Simulation summary

Crystal; Symmetry; System; Functional; Remark; Surface electron affinity [eV]
In2S3; I41/amd; (112) surface, ending in half a plane of InS2 over InS2 and S, from the bulk band edges; HSE06 hybrid DFT; -; 5.08
CaZn2F6(10-10) surface; P-31m; 2 F termination above Zn, from the bulk band edges; HSE06 hybrid DFT; -; 2.07
Mn2GeS4; Pnma; (010) surface, ending in S over Mn, from the bulk band edges; HSE06 hybrid DFT; -; 4.08
NbV3O10; P-4m2; (102) surface, ending in 2 O (out of NbO3) over V (out of VO), O, VO (out of VO3) and 2 O, from the bulk band edges; r2SCAN+rVV10; -; 5.90
La2Zn2O5(010) surface; Pnma; O termination above La, from the bulk band edges; HSE06 hybrid DFT; -; 0.49
Ba3Nb2O2(PO4)4(001) surface; P-1; O termination above BaO, from the bulk band edges; r2SCAN meta-GGA; -; 2.87
InSiSe3(10-12) surface; P-31m; Se termination above Se, InSi, Se and Se, from the bulk band edges; r2SCAN+rVV10; -; 4.80
Bi6SeO12(10-11) surface; R-3; O termination above Bi, from the bulk band edges; HSE06 hybrid DFT; -; 3.35
H2P2ZrO6; P-3; sheet, 1 layer; rVV10; -; 2.21
LiLa4CuO8(110) surface; Cmmm; half a plane of Li termination above La, from the bulk band edges; r2SCAN meta-GGA; -; 2.31
Bi4MnS7(31-1) surface; C2/m; S termination above Bi, from the bulk band edges; HSE06 hybrid DFT; -; 3.73
podlesnoite (BaCa2(CO3)2F2); -; (100) surface, BaF2 termination above CaO, from the bulk band edges; HSE06 hybrid DFT; -; -0.36
RbKNaSb(10-10) surface; P-3m1; 14.6 Å slab; HSE06 hybrid DFT; -; 2.31
Cr4GeS8(111) surface; F-43m; Cr termination above 4 S, from the bulk band edges; HSE06 hybrid DFT; -; 4.24
CaTaO2N (calcium tantalum oxynitride); Pmc21; (110) surface, O termination above Ta, O and Ca2ON, from the bulk band edges; r2SCAN meta-GGA; -; 3.41
BaAl2S4 (barium thioaluminate); I422; (100) surface, 11.5 Å slab; PBEsol+D3(BJ); -; 2.76
BaC4O4 (barium squarate); I4/mcm; (100) surface, 2 O termination above 2 C, from the bulk band edges; r2SCAN meta-GGA; -; 2.48
Al2GeS(110) surface; I-42d; Al2GeS termination above Al2GeS, from the bulk band edges; r2SCAN meta-GGA; -; 3.85
SrCoRuO6; P312; (11-20) surface, ending in half a plane of O over half a plane of O and O, from the bulk band edges; r2SCAN+U; -; 5.40
Ga3Al2P4Sb(010) surface; Imm2; 7.9 Å slab; BLYP; -; 3.68
MgCdGe2P4; I-4; (101) surface, ending in half a plane of P over Cd, from the bulk band edges; r2SCAN meta-GGA; -; 3.30
Ag4P2S7(001) surface; C2/c; Ag termination above S, from the bulk band edges; HSE06 hybrid DFT; -; 3.52
AgBiF4(001) surface; P4/mmm; half a plane of Ag termination above 2 F, from the bulk band edges; r2SCAN meta-GGA; -; 2.53
CdInPS(11-20) surface; R3m; CdInPS termination above CdInPS, from the bulk band edges; r2SCAN+rVV10; -; 4.51
AuAg2SiSe4(100) surface; I-42m; 11.5 Å slab; BEEF-vdW; -; 5.85
InSbGeTe4; R3m; sheet, 2 layers; optPBE-vdW; doubtful; 5.36
YPSe3S(010) surface; P-1; Se termination above Se and PSe, from the bulk band edges; r2SCAN+rVV10; -; 4.64
enargite (Cu3AsS4); -; (010) surface, Cu2S2 termination above CuAsS2, from the bulk band edges; r2SCAN meta-GGA; -; 4.85
Sn(SCN)F(010) surface; Pnma; Sn(SCN)F termination above Sn(SCN)F, from the bulk band edges; HSE06 hybrid DFT; -; 2.44
VSbO5(110) surface; C2/c; O (out of VO) termination above V (out of VO) and O, from the bulk band edges; r2SCAN meta-GGA; -; 7.49
huntite CaMg3(CO3)4(10-11) surface; -; O termination above O and C, from the bulk band edges; HSE06 hybrid DFT; -; 0.95
Ni3Fe4(PO4)6(010) surface; P-1; half a plane of O termination above half a plane of O and FeO, from the bulk band edges; r2SCAN+U; -; 5.17